Task: estimate the PET-OMat-S+D3(BJ) (machine-learned potential) result for demicheleite-(Cl) (BiSCl).
Answer: volume of the unit cell 303.3 Å³ and number of formula units Z 4

Task: estimate the SevenNet-0 (machine-learned potential) result for GaAlSb2 (space group P-4m2).
Answer: cell volume 120.8 Å³ and number of atoms in the cell 4

Task: estimate the rSCAN result for wurtzite BP (space group P6₃mc, #186).
Answer: cell volume V (Z = 2) 46.37 Å³

Task: estimate the r2SCAN result for monoclinic CdZn₂O₃ (space group Cc, #9).
Answer: conventional cell volume 314.4 Å³ and number of atoms in the cell 24

Q: What does LDA give for cubic TiIrCoAl (space group F4̄3m, #216)?
A: The unit cell volume is 206.1 Å³ and the number of atoms in the cell is 16.

Task: estimate the PET-OMat-S (machine-learned potential) result for tetragonal BaSr₂In (space group I4/mmm, #139).
Answer: unit cell volume 754.1 Å³ and number of formula units Z 4

Q: What does r2SCAN+D4 give for Se6Br4 (space group C2/m)?
A: The volume of the unit cell is 635.4 Å³, the number of formula units Z is 2 and the volume per atom is 31.77 Å³.

Task: estimate the PBE result for half-Heusler TiCoSb (space group F4̄3m, #216).
Answer: unit-cell volume 206.6 Å³ and number of atoms in the cell 12

Q: What does r2SCAN give for hexagonal BaRhCu (space group P6̄m2, #187)?
A: The cell volume V (Z = 1) is 71.73 Å³ and the volume per atom is 23.91 Å³.

Task: estimate the r2SCAN result for tetragonal MgHg₄Te₅ (space group I4̄, #82).
Answer: unit cell volume (20 atoms) 702.6 Å³

Q: What does PBE0 give for vacancy-ordered double perovskite Cs₂TeBr₆ (space group Fm3̄m, #225)?
A: The unit-cell volume is 1410 Å³, the number of atoms in the cell is 36 and the volume per atom is 39.16 Å³.

Task: estimate the PBE+D3(BJ) result for trigonal InGa₅Al₂S₈ (space group P3m1, #156).
Answer: unit cell volume 351.0 Å³, number of atoms in the cell 16 and volume per atom 21.94 Å³

Q: What does PET-OMat-S (machine-learned potential) give for trigonal CaCu₂AsSb (space group P3m1, #156)?
A: The volume of the conventional unit cell (5 atoms) is 107.9 Å³ and the volume per atom is 21.58 Å³.

Task: estimate the r2SCAN+rVV10 result for monoclinic La₆Sb₅Se (space group C2/m, #12).
Answer: cell volume V (24 atoms) 808.8 Å³ and volume per atom 33.70 Å³

Q: What does r2SCAN+D3(BJ) give for orthorhombic I (space group Cmce)?
A: The unit cell volume is 332.9 Å³, the number of atoms in the cell is 8 and the volume per atom is 41.61 Å³.

Task: estimate the r2SCAN+SOC result for cubic Ba₂Sr₆Au (space group Fm3̄m, #225).
Answer: conventional cell volume (Z = 4) 1933 Å³